Computed values

When MgCdScN [R3m] is calculated with DFT-LDA (remark: doubtful: it includes the strain energy of another functional's geometry), the relative energy E_rel (reference: P2/m ordering) is -191.9 meV per atom.